Q: What does DFT (r2SCAN) give for ZnP [P-1] (at 600 K)?
A: The κ-weighted median phonon group velocity for transport along the least conductive direction is 1.6 km/s and the median phonon lifetime (heat-carrying modes, minimum-κ direction) is 5.4 ps.

Task: estimate the DFT (r2SCAN) result for AcLaO2Te [I4mm, No. 107] (at 600 K).
Answer: median group velocity of heat-carrying phonons along the direction of highest thermal conductivity 1.6 km/s and median relaxation time τ of the heat carriers in the direction of maximum thermal conductivity 5.4 ps

Q: What does DFT (r2SCAN) give for RuRhBaO6 [P312, No. 149] (at 600 K)?
A: The κ-weighted median phonon group velocity for transport along the least conductive direction is 1.7 km/s and the median phonon lifetime (heat-carrying modes, minimum-κ direction) is 4.9 ps.

Q: What does DFT (r2SCAN) give for RhLiS2 [P-3m1, No. 164] (at 600 K)?
A: The median group velocity of heat-carrying phonons along the direction of highest thermal conductivity is 3.1 km/s and the median relaxation time τ of the heat carriers in the direction of maximum thermal conductivity is 2.7 ps.